- Sc2ZrRu3 (P4/mmm, #123): r²SCAN wavelength of the reflectance dip 460 nm, reflectance R(λ_dip) 42 %
- SrCaGa2N2 (P4mm, #99): r²SCAN wavelength of the reflectance dip 440 nm, reflectance R(λ_dip) 20 %
- SrPt2O4 (I41/a, #88): r²SCAN wavelength of the reflectance dip 540 nm, reflectance R(λ_dip) 5 %
- Hf3Ru2Cu (P4/mmm, #123): r²SCAN wavelength of the reflectance dip 390 nm, reflectance R(λ_dip) 39 %
- BiMg2IrO8 (Cmmm, #65): r²SCAN wavelength of the reflectance dip 480 nm, reflectance R(λ_dip) 21 %
- Pd3BBi (Pm-3m, #221): r²SCAN wavelength of the reflectance dip 670 nm, reflectance R(λ_dip) 38 %
- Ru5Ga4Ge (P4/mmm): r²SCAN wavelength of the reflectance dip 620 nm, reflectance R(λ_dip) 28 %
- PaTc2Ga (P4/mmm, #123): r²SCAN wavelength of the reflectance dip 650 nm, reflectance R(λ_dip) 51 %
- Sr2Cu2O5 (Pbam, #55): r²SCAN wavelength of the reflectance dip 660 nm, reflectance R(λ_dip) 40 %